Calculated properties

compound; method; remark; n-type SBH [eV]; p-type SBH [eV]
Pnma Co2Si(001) on Cmc21 K2S3(100); r2SCAN+rVV10 with HSE06 band edges; this method failed a lab check: a barrier's change between two metals on one substrate; 1.55; 0.814
Pnma GeSe (100) covered by Fm-3m InTe (111); r2SCAN+rVV10 with HSE06 band edges; this method failed a lab check: a barrier's change between two metals on one substrate; 0.736; 0.596
P4_2/nmc HfO2 (100) covered by I4/mcm Nb5Ge3 (110); r2SCAN+rVV10 with HSE06 band edges; this method failed a lab check: a barrier's change between two metals on one substrate; 2.13; 4.17
1L-arsenene/ZrN (100); r2SCAN+rVV10 with HSE06 band edges; "the sheet didn't stay whole; this method failed a lab check: a barrier's change between two contacts, against spectra"; 0.337; 1.768
LaCu2 on AlN(000-1); r2SCAN with HSE06 band edges; this method failed its lab check; 2.64; 2.97
Zr2Ga/c-BN (001) Schottky junction; r2SCAN with HSE06 band edges; this method failed its lab check; 3.26; 2.52
P6_3/mmc InGaO3 (0001) covered by Fm-3m NiSi2 (111); r2SCAN+rVV10 with HSE06 band edges; this method failed a lab check: a barrier's change between two metals on one substrate; -0.31; 3.61
Fm-3m K2Te (111) covered by Fm-3m Ag (100), fit 3; r2SCAN+rVV10 with HSE06 band edges; this method failed a lab check: a barrier's change between two metals on one substrate; 0.616; 2.17